Within r²SCAN, Sr₂ZnReO₆ (P2₁/c, #14) is found to have a calculated minimum direct band gap of 0.11 eV and a calculated band gap in the presence of spin-orbit coupling of 0.07 eV.

Within r²SCAN, Ba₂ThIrO₆ (Fm-3m, #225) is found to have an imaginary part of the dielectric constant due to interband transitions at 3 eV of 1.0 and an imaginary part of the dielectric constant due to interband transitions at 5 eV of 1.8.

AgAl4 (I4/mmm) was studied in r²SCAN, where its imaginary part of the dielectric constant due to interband transitions at 0.5 eV equals 132, its imaginary part of the dielectric constant due to interband transitions at 0.75 eV equals 101, its imaginary part of the dielectric constant due to interband transitions at 1 eV equals 61, its imaginary part of the dielectric constant due to interband transitions at 1.25 eV equals 36, its imaginary part of the dielectric constant due to interband transitions at 1.5 eV equals 36 and its imaginary part of the dielectric constant due to interband transitions at 2 eV equals 32.

Within r²SCAN, a dilute B_Ge center in LaRh₂Ge₂ (I4/mmm, #139) (remark: with a chemical potential of -1.11 eV for the replaced atom) is found to have a solution energy E_sol (elemental solute reference) of -0.18 eV.